DFT results

With DFT (r2SCAN), we obtain for Ba2AgCuP2 (space group P-6m2) a density of states within about 0.2 eV of the Fermi level of 0.049 states/eV per atom.

Calculations on V₂Co (space group No. 140) (using the Nb₂Co cell parameters) with SG4 yield a density of states within about 0.2 eV of the Fermi level of 1.542 states/eV per atom.

With hybrid DFT (HSE06), we obtain for AlB2-type hafnium diboride a density of states within about 0.2 eV of the Fermi level of 0.086 states/eV per atom.

With DFT (r2SCAN), we obtain for a (010) slab of V₃W₃Cr₂ (~8 Å thick ({110} of the parent tetragonal lattice), outermost V replaced by Mo) a density of states within about 0.2 eV of the Fermi level of 0.753 states/eV per atom.

Calculations on GaAl4N2As3 (space group R3m) with hybrid DFT (HSE06) yield a density of states within about 0.2 eV of the Fermi level of 0.026 states/eV per atom.

With HISS, we obtain for MgIrGa (space group No. 107) a density of states within about 0.2 eV of the Fermi level of 0.147 states/eV per atom.

Calculations on Ba₂GaSi₃ (space group No. 25) with HISS+SOC yield a density of states within about 0.2 eV of the Fermi level of 0.346 states/eV per atom.

With HISS, we obtain for Ti₄CdAg (space group No. 123) a density of states within about 0.2 eV of the Fermi level of 0.399 states/eV per atom.